Calculated properties

According to r2SCAN+rVV10, silicon yttrium oxynitride glass (Si0.95Y0.05O0.439N1.024) (remark: a learned potential made the glass; this method failed its lab check; its conductivities tend to be low) has an Allen-Feldman thermal conductivity at 100 K of 0.437 W/(m K), an Allen-Feldman thermal conductivity at 150 K of 0.703 W/(m K), an Allen-Feldman thermal conductivity at 200 K of 0.909 W/(m K), an Allen-Feldman thermal conductivity at 250 K of 1.06 W/(m K), an Allen-Feldman thermal conductivity at 400 K of 1.34 W/(m K) and an Allen-Feldman thermal conductivity at 500 K of 1.44 W/(m K).